Simulation summary

## Ca2YbRuO6 (space group P2_1/c, monoclinic)
r2SCAN shifted to the HSE06 gap results
refractive index in the long-wavelength limit: 2.24
ε∞: 5.02
refractive index n (λ = 589 nm): 2.37
birefringence in the long-wavelength limit: 0.029
birefringence value (Δn) at λ = 589 nm: 0.045
E_onset (direct absorption, α = 1/μm): 2.72 eV

## FeSc2SnO6 (space group P1, triclinic)
r2SCAN+U shifted to the HSE06 gap results
refractive index in the long-wavelength limit: 2.04
ε∞: 4.18
refractive index n (λ = 589 nm): 2.10
birefringence in the long-wavelength limit: 0.048
birefringence value (Δn) at λ = 589 nm: 0.050
E_onset (direct absorption, α = 1/μm): 3.35 eV